Sr6Se2TeS3 (Cm) / PET-OMAD-S (machine-learned potential) / volume of the unit cell (24 atoms): 698.3 Å³
B4 MgS / r2SCAN+rVV10 / volume of the unit cell: 90.04 Å³ / number of formula units Z: 2
monoclinic ZrSn₃S₆Se₂ (C2/m) / PBEsol / volume of the unit cell: 573.2 Å³ / number of atoms in the cell: 24
2H-CdI₂ / r2SCAN+rVV10 / volume of the unit cell (Z = 1): 107.7 Å³ / volume per atom: 35.89 Å³
NbCr2B4 (Immm) / MACE-MPA-0 (machine-learned potential) / volume of the unit cell: 123.9 Å³ / number of formula units Z: 2
orthorhombic LaPt₃Ge (Cmcm) / r2SCAN / volume of the unit cell: 387.4 Å³ / number of formula units Z: 4
monoclinic I₂O₅ (P2₁/c) / r2SCAN+rVV10 / volume of the unit cell (Z = 4): 418.9 Å³
Cs2LiGaCl6 (P4/mmm) / PBEsol / volume of the unit cell: 259.0 Å³ / number of formula units Z: 1